{"compound": "Ir3Te2Se4", "space_group": "Cm, #8", "method": "PET-MAD-S 1.6 (machine-learned potential)", "volume of the conventional unit cell [Å³]": 380.7, "number of atoms in the cell": 18, "volume per atom [Å³]": 21.15}
{"compound": "Eu2YCo", "space_group": "Pnma, #62", "method": "PBE+U", "cell volume [Å³]": 490.6, "number of formula units Z": 4}
{"compound": "YbCo2O4", "space_group": "P2/m, #10", "method": "r2SCAN", "volume of the unit cell (7 atoms) [Å³]": 81.16, "volume per atom [Å³]": 11.59}
{"compound": "Ga4GeSb2Se", "space_group": "I-42m, #121", "method": "r2SCAN+rVV10", "volume of the conventional unit cell [Å³]": 415.7, "number of atoms in the cell": 16, "volume per atom [Å³]": 25.98}
{"compound": "calcite-type FeBO3", "space_group": "R-3c", "method": "PBE+U", "cell volume V (hexagonal axes) [Å³]": 279.3, "number of formula units Z": 6}
{"compound": "BaBe(PO4)F", "space_group": "P21/c, #14", "method": "r2SCAN", "unit cell volume (Z = 4) [Å³]": 431.7}
{"compound": "HfZr2SiC4", "space_group": "P3m1, #156", "method": "r2SCAN", "cell volume [Å³]": 118.6, "number of atoms in the cell": 8}
{"compound": "rutile HfO2", "space_group": "P42/mnm", "method": "PBEsol", "volume of the unit cell [Å³]": 74.88, "number of atoms in the cell": 6}
{"compound": "ZrNiSn half-Heusler", "method": "BEEF-vdW", "cell volume (Z = 4) [Å³]": 235.7}
{"compound": "TaMo", "space_group": "Fd-3m, #227", "method": "PBEsol+SOC", "unit cell volume (16 atoms) [Å³]": 261.4}
{"compound": "CuAs2O6", "space_group": "C2/m, #12", "method": "r2SCAN+U", "volume of the unit cell (18 atoms) [Å³]": 178.6}
{"compound": "vacancy-ordered double perovskite Cs2TeCl6", "method": "PBE", "volume of the conventional unit cell [Å³]": 1268, "number of atoms in the cell": 36, "volume per atom [Å³]": 35.23}